Calculated properties

Cu$_{2}$ScO$_{4}$(110) [C2/c], top layer a half layer of Cu, then ScO by r2SCAN -> outward relaxation of surface Cu atoms relative to the slab center -0.14 angstrom
Ni$_{7}$PtSi$_{8}$(001) [P-1], top layer Ni$_{4}$Si$_{4}$, then Ni$_{3}$PtSi$_{4}$ by r2SCAN -> outward relaxation of surface Si atoms relative to the slab center -0.08 angstrom, outward relaxation of surface Ni atoms relative to the slab center -0.17 angstrom
SmPdSn(001) [Pnma], top layer PdSn, then Sm by r2SCAN -> outward relaxation of surface Sn atoms relative to the slab center 0.05 angstrom, outward relaxation of surface Pd atoms relative to the slab center -0.31 angstrom
LiSbS$_{2}$(10-11) [R-3], top layer Sb, then S by r2SCAN -> outward relaxation of surface Sb atoms relative to the slab center -0.06 angstrom
C4H6ClCuN10 [P2/c], (100) surface, ending in H over N by r2SCAN+rVV10 -> outward relaxation of surface H atoms relative to the slab center 0.00 angstrom
Ba$_{2}$PdAs$_{2}$(100) [C2/m], top layer Ba, then As by r2SCAN+rVV10 -> outward relaxation of surface Ba atoms relative to the slab center -0.18 angstrom
Ti$_{3}$NbO$_{8}$(10-2) [P2/m], top layer O, then O and Ti$_{3}$NbO$_{4}$ by r2SCAN+U -> outward relaxation of surface O atoms relative to the slab center -0.01 angstrom
Y$_{3}$ZrZn$_{4}$(201) [P4/mmm], top layer a half layer of Y, then Zn, Y, Zn and Zr by r2SCAN -> outward relaxation of surface Y atoms relative to the slab center -0.11 angstrom
LaPt$_{2}$In(10-10) [P6$_{3}$/mmc], top layer a half layer of In, then LaPt$_{2}$ by r2SCAN -> outward relaxation of surface In atoms relative to the slab center -0.07 angstrom
Ca$_{2}$InN(001) [Cmcm], top layer Ca$_{2}$InN, then Ca$_{2}$InN by r2SCAN -> outward relaxation of surface In atoms relative to the slab center 0.12 angstrom, outward relaxation of surface N atoms relative to the slab center -0.12 angstrom
Gd$_{3}$AlO$_{6}$(110) [Cmc2$_{1}$], top layer O, then Gd, O and Al by r2SCAN -> outward relaxation of surface O atoms relative to the slab center -0.25 angstrom
Sc$_{2}$Rh$_{2}$Ga$_{3}$(001) [C2/m], top layer Ga, then Sc by r2SCAN -> outward relaxation of surface Ga atoms relative to the slab center -0.23 angstrom